Tl3Rh3NpS8 (space group R-3m), 237Np Mössbauer spectrum
functional: DFT-r2SCAN
Np isomer shift relative to NpAl2: -9 mm/s

Rb2NpCl6 (space group Fm-3m), 237Np Mössbauer resonance
functional: DFT-r2SCAN
Np isomer shift relative to NpAl2: -6 mm/s
quadrupole coupling eQV_zz at the Np site: 0.00 mm/s

Rb3KNp2Te6 (space group C2/m), 237Np Mössbauer spectrum
functional: r²SCAN+rVV10
Np isomer shift relative to NpAl2: 5 mm/s

K4Ac3NpTe8 (space group R-3m), 237Np Mössbauer resonance
functional: r²SCAN+rVV10
Np isomer shift relative to NpAl2: 27 mm/s